First-principles data

compound, symmetry, functional, result
La2Rh6B, Fm-3m, r2SCAN meta-GGA, cell volume V (Z = 4) 582.5 Å³
GaCdSbTe, #160, HSE06+D3, conventional cell volume (hexagonal axes) 363.8 Å³; number of formula units Z 3
In3GaP3As, R3m, GFN1-xTB (tight binding), unit-cell volume (hexagonal axes) 613.9 Å³; number of formula units Z 3
CdMgZn2S3Se, Cm, WC, cell volume 354.0 Å³; number of formula units Z 2
silicon, -, DFT (PBEsol), cell volume V 162.1 Å³; number of atoms in the cell 8; volume per atom 20.27 Å³
La3Se2SF3, #155, PET-MAD-S 1.6+D3(BJ) (machine-learned potential), "unit cell volume (hexagonal axes, 27 atoms) 556.2 Å³"
AlGa3PAs3, #25, HSE06 hybrid DFT, unit cell volume (8 atoms) 178.3 Å³
lanthanum monotelluride, #194, DFT (PBEsol), unit cell volume (4 atoms) 133.3 Å³
Cu8Zn4Al7Ga, Fmm2, SevenNet-l3i5 (machine-learned potential), cell volume V 1185 Å³; number of atoms in the cell 80; volume per atom 14.81 Å³
CoCe2BaN4, #63, r2SCAN meta-GGA, cell volume V (Z = 4) 513.0 Å³
In4AsPSb2, #6, DFT (PBE), cell volume 256.2 Å³; number of atoms in the cell 8
InAlPd4Sc6, #139, DFT (PBEsol), volume of the unit cell 443.0 Å³; number of atoms in the cell 24